r2SCAN run on tetragonal SrGa2Sn2 (I4/mmm, no. 139) finished: V_zz(Sr) = -1.25 ×10²¹ V/m², EFG asymmetry (Sr) = 0.00, absolute value of the nuclear quadrupole coupling constant of strontium = 9.23 MHz, maximum strontium nuclear quadrupole resonance (NQR) frequency = 1.54 MHz, V_zz(Ga) = -5.51 ×10²¹ V/m², EFG asymmetry (Ga) = 0.00
r2SCAN run on tetragonal Sc5Ni2Ge (I4/mcm, no. 140) finished: electron occupation of the 4p subshell per germanium atom = 3.5, occupied Ge 4p band center relative to the Fermi level = -2.48 eV
HSE06 run on Cr3Co (Pmmm) finished: theoretical electronic band gap = 0.00 eV
r2SCAN run on cubic TiTa2Nb (F-43m, no. 216) finished: elastic modulus c11 = 206 GPa, elastic modulus c12 = 139 GPa, elastic modulus c44 = 37.2 GPa
r2SCAN+U run on trigonal MgCoTeO6 (P-31c, no. 163) finished: average electron effective mass = 6.70 m_e
HSE06 run on triclinic Fr2Np3O8(TeO3)2 (P-1, no. 2) finished: maximum absolute local magnetic moment on Np (atomic-sphere integration) = 0.83 μ_B
r2SCAN run on monoclinic Zn8GaAl2 (C2/m, no. 12) finished: V_zz(Ga) = 0.98 ×10²¹ V/m², EFG asymmetry (Ga) = 0.12, absolute value of the nuclear quadrupole coupling constant of gallium = 4.06 MHz, maximum gallium nuclear quadrupole resonance (NQR) frequency = 2.03 MHz, V_zz(Al) = 0.35 ×10²¹ V/m², EFG asymmetry (Al) = 0.44
r2SCAN+U run on monoclinic Sr2CaPuO6 (P21/c, no. 14) finished: local magnetic moment on Pu = 2.11 μ_B
r2SCAN+U+rVV10 and HSE06 run on triclinic CaMn(HAsO4)2·2H2O (P-1, no. 2) finished: largest ω_LO among the polar modes = 3666 cm^-1
r2SCAN + spin-orbit coupling run on monoclinic K2SrBr2Cl2 (C2/m, no. 12) finished: SOC-induced valence-band spin splitting = 0.00 meV, k-linear spin-splitting coefficient of the valence band = 0.00 eV Å, magnitude of the conduction-band spin splitting = 0.00 meV, CB spin-splitting coefficient α = 0.00 eV Å
r2SCAN+U run on NiAu2F8 (P21/c) finished: vibrational Helmholtz free energy at 50 K = 52 meV/atom, vibrational Helmholtz free energy at 100 K = 49 meV/atom, vibrational Helmholtz free energy at 200 K = 35 meV/atom, vibrational Helmholtz free energy at 298 K = 11 meV/atom, vibrational Helmholtz free energy at 600 K = -98 meV/atom, vibrational Helmholtz free energy at 1000 K = -300 meV/atom
r2SCAN run on monoclinic Ba3RuP3 (C2/m, no. 12) finished: enthalpy of formation = -0.88 eV atom⁻¹
r2SCAN+rVV10 run on tetragonal K3In5Se8 (P422, no. 89) finished: ΔE_hull = 26 meV/atom, cohesive energy = 3.32 eV atom⁻¹, crystallographic density D_x = 4.96 g/cc
PBEsol run on Y5Mg (P-6m2) finished: single-crystal elastic constant C33 = 74.59 GPa, single-crystal elastic constant C44 = 20.07 GPa, isotropically averaged Drude plasma energy = 2.619 eV, free-carrier plasma energy in the ab plane = 2.883 eV, unscreened plasma frequency along c = 1.988 eV, mean ρ_0 × λ over crystal directions = 17.00 10⁻¹⁶ Ω m²
r2SCAN run on BaAgZn2 (R-3m) finished: enthalpy of formation = -0.21 eV atom⁻¹
r2SCAN with HSE06 band edges run on wurtzite-stannite Cu2HgGeS4, Cu-on-Ge antisite finished: N_unpaired (q = -1) = 2
r2SCAN+rVV10 run on Gd3BiO3(001) [C2/m]/MoSe2(0001) [P63/mmc] interface finished: ideal work of separation = 0.795 J/m^2, shortest nearest-neighbor distance across the interface = 2.97 Å
HSE06 run on MgZrAu2 (P63/mmc) (remark: doubtful: it includes the strain energy of another functional's geometry) finished: enthalpy of formation = -0.57 eV atom⁻¹
r2SCAN run on cubic NbFe4Rh (F-43m, no. 216) (remark: metallic, and in good metals electrons carry most of the heat) finished: B/G ratio = 2.18, compressional wave velocity = 5.85 km/s, v_t = 3.12 km/s, average sound velocity = 3.49 km/s, θ_Debye = 441 K, minimum lattice thermal conductivity κ_min = 1.2 W/(m·K)
r2SCAN+rVV10 shifted to the HSE06 gap run on monoclinic K2AuAlCl6 (C2, no. 5) finished: refractive index n along [010] at λ = 589 nm = 1.62, refractive index n for 589 nm light polarised at 17° to the c axis = 1.62, refractive index for 589 nm light polarised at an angle of 25° to the a-axis = 1.71
BLYP run on tetragonal europium vanadate (EuVO4) (I41/amd, no. 141) finished: V/N = 14.8 A^3/atom
r2SCAN+rVV10 run on ML PtTe2/RuO2(110) finished: W_ad (unrelaxed) = 0.769 J/m^2, interlayer spacing at the contact = 1.971 Å, contact work function = 5.480 eV, VL shift on addition of the two-dimensional layer = -0.821 eV
r2SCAN run on cubic PtAlSi (F-43m, no. 216) finished: magnetic moment per atom = 0.00 μB per atom
r2SCAN run on TaNbMo2 (P4/mmm) finished: bare intraband plasma frequency ħω_p = 8.11 eV, position of the lowest plasmon resonance = 10.98 eV, plasmonic quality factor −ε_1/ε_2 at 633 nm = 0.17, opaque-surface solar absorptance α_sol = 33 %, visible transmittance T_vis at a film thickness of 10 nm = 23 %, width of the hyperbolic region = 0.00 eV
r2SCAN run on tetragonal In4Ga5Sn (P4/nmm, no. 129) finished: In 5s projected DOS at the Fermi level (states/eV per In atom) = 0.12, In 5p projected DOS at the Fermi level (states/eV per In atom) = 0.27, Ga 4s projected DOS at the Fermi level (states/eV per Ga atom) = 0.096, Ga 4p projected DOS at the Fermi level (states/eV per Ga atom) = 0.25, Sn 5s projected DOS at the Fermi level (states/eV per Sn atom) = 0.044, Sn 5p projected DOS at the Fermi level (states/eV per Sn atom) = 0.80
LDA run on ordered In0.5Ga0.5Te, substitutional Pb on the In site in a sheet, 1 in 9 (remark: doubtful) finished: cell spin magnetic moment = 0.001 μ_B, maximum site-projected spin moment = 0.000 μ_B
LDA run on tetragonal BaPbCl4 (P4/mmm, no. 123) finished: lowest zone-centre optic mode frequency (negative when imaginary) = 44.96 cm^-1, average high-frequency dielectric constant = 3.983, static refractive index n(0) averaged over directions = 1.996, birefringence (n_e − n_o) = -0.035
r2SCAN+rVV10 run on orthorhombic RaLaAgTe3 (Cmcm, no. 63) finished: theoretical smallest direct gap = 1.63 eV, theoretical band-gap energy (incl. SOC) = 1.13 eV
r2SCAN+rVV10 run on tetragonal K6InP2 (I4/mcm, no. 140) finished: enthalpy of formation = -0.26 eV atom⁻¹
MACE-MPA-0+D3(BJ) (machine-learned potential) run on monoclinic ordered BiSeI0.5Br0.5 (Pm, no. 6), +0.8% uniaxial strain along [001] finished: lowest zone-centre optic mode frequency (negative when imaginary) = 38.06 cm^-1
r2SCAN run on Sm2Ta2O7Cl2 (C2/m) finished: electron occupation of the 3p subshell per chlorine atom = 5.4, occupied Cl 3p band center relative to the valence band maximum = -1.40 eV
r2SCAN run on monoclinic Sc6Ge2SbS3 (C2/m, no. 12) finished: bare intraband plasma frequency ħω_p = 3.27 eV, minimum unscreened plasma energy over polarizations = 3.08 eV, position of the lowest plasmon resonance = 17.53 eV, opaque-surface solar absorptance α_sol = 57 %, visible transmittance T_vis at a film thickness of 10 nm = 33 %, width of the hyperbolic region = 0.00 eV